Calculated properties

* Eu2GeS4 (P21): r²SCAN+rVV10 unit cell volume 335.6 Å³, number of atoms in the cell 14
* 4H-CdI₂ (P6₃mc): DFT-LDA conventional cell volume (Z = 2) 205.2 Å³
* BaNi₃Li₂ (P6/mmm): LAK unit-cell volume 101.1 Å³, number of atoms in the cell 6
* MoFe4Pt5 (P4/mmm): r2SCAN meta-GGA unit cell volume (10 atoms) 141.6 Å³
* zinc-blende GaP (F4̄3m): DFT-LDA unit cell volume (Z = 4) 159.2 Å³, volume per atom 19.90 Å³
* Ca₃SiO₅ (P4̄3m): MACE-MPA-0 (machine-learned potential) unit-cell volume (Z = 1) 126.0 Å³
* K₂TeCl₄ (P4/mmm): DFT (PBE) unit-cell volume (Z = 1) 238.8 Å³
* ZrRu₂Nb₂N₅ (Imm2): PET-OMat-S (machine-learned potential) cell volume 213.5 Å³, number of atoms in the cell 20
* LuGeTe3 (P-31m): r²SCAN+D3(BJ) volume of the conventional unit cell (10 atoms) 326.9 Å³
* Pb₃SSe₂ (Immm): DFT (PBEsol) conventional cell volume 330.1 Å³, number of formula units Z 2
* RbNaPb₂As₂ (P3m1): HSE06 hybrid DFT volume of the unit cell 193.6 Å³, number of formula units Z 1
* Bi₃InTe₄ (R3̄m): vdW-DF3-opt2 unit-cell volume (hexagonal axes, Z = 6) 1610 Å³
* NiSi₂P₃ (Imm2): r2SCAN meta-GGA volume of the conventional unit cell (12 atoms) 205.7 Å³, volume per atom 17.14 Å³
* BaFe2ZrO6 (P4/mmm): SevenNet-l3i5 (machine-learned potential) unit cell volume 121.2 Å³, number of atoms in the cell 10
* TiIrRhIn (I4̄m2): HSE06 hybrid DFT cell volume 123.5 Å³, number of atoms in the cell 8
* Pt₂Ir₂GeSi₃ (Pm): MACE-MPA-0 (machine-learned potential) volume of the conventional unit cell 121.7 Å³, number of formula units Z 1
* NaAg3HfO4 (P-43m): MACE-MPA-0 (machine-learned potential) cell volume 188.3 Å³, number of atoms in the cell 9
* Pb3Zn2S2Te3 (Cm): PET-OMAD-S (machine-learned potential) unit cell volume (Z = 2) 594.0 Å³
* C10H11ClN3O4P (P-1): r²SCAN+rVV10 volume of the unit cell 631.2 Å³, number of formula units Z 2
* SrAg₂GeS₄ (I222): HSE06 hybrid DFT unit cell volume (Z = 2) 365.7 Å³, volume per atom 22.86 Å³
* Pb₄CdS₅ (I4): MACE-MPA-0 (machine-learned potential) unit cell volume 523.7 Å³, number of atoms in the cell 20
* wurtzite LaN (P63mc): r2SCAN meta-GGA unit-cell volume (Z = 2) 87.66 Å³
* CdAlNO (Pmc21): DFT (PBEsol) unit cell volume (8 atoms) 101.6 Å³
* Sc₂W₃O₁₂ (Pbcn): r2SCAN meta-GGA conventional cell volume 1250 Å³, number of formula units Z 4
* NaMo3N4 (P-3m1): r2SCAN meta-GGA unit cell volume 83.36 Å³, number of formula units Z 1, volume per atom 10.42 Å³
* BaZnIn₃ (I4mm): MACE-MPA-0 (machine-learned potential) volume of the unit cell 282.7 Å³, number of atoms in the cell 10, volume per atom 28.27 Å³
* Pd₈ZnSb₂ (R3̄c): r2SCAN meta-GGA volume of the conventional unit cell (hexagonal axes) 2115 Å³, number of atoms in the cell 132
* CdSiN2 (Pna21): DFT-LDA unit cell volume (Z = 4) 185.2 Å³
* Ag₈S (F4̄3m): r2SCAN meta-GGA volume of the unit cell (Z = 4) 730.9 Å³, volume per atom 20.30 Å³
* HgV2Se4 (C2/m): r²SCAN+rVV10 volume of the unit cell (14 atoms) 351.1 Å³
* WCl₆ (R3̄): BEEF-vdW volume of the unit cell (hexagonal axes, 21 atoms) 636.1 Å³
* CaZrN₂O₈ (P3̄): DFT (PBEsol) cell volume V (Z = 1) 130.9 Å³